Computed values

| Compound | Space group | Method | Remark | Result |
|---|---|---|---|---|
| Ca-Pd-Al compound CaPd3Al2 | P6/mmm | r2SCAN | - | magnetic moment 0.00 μB per formula unit |
| tungsten titanium vanadium oxide WTi2VO8 | P2/m | LDA | another spin order may be lower | total spin moment 2.09 μB/formula unit |
| Cr-Ga compound CrGa | I41/amd | r2SCAN | not the ground state | magnetic moment 3.33 μB/formula unit |
| barium ruthenium boride BaRu2B2 | I4/mmm | r2SCAN | - | total magnetic moment per formula unit 0.00 μB |
| Co3SnP4O16 | Pm | r2SCAN | other calculations of this phase find no net moment | total spin moment per formula unit 3.00 μB |
| potassium sodium chloride KNaCl2 | R-3m | r2SCAN | - | total spin moment 0.00 μB/formula unit |
| 1T-platinum(IV) sulfide | P-3m1 | r²SCAN+D4 | - | total spin moment 0.00 μB/formula unit |
| calcium molybdenum oxide Ca2MoO4 | Pbca | r²SCAN+U | - | net magnetic moment 0.00 μB per formula unit |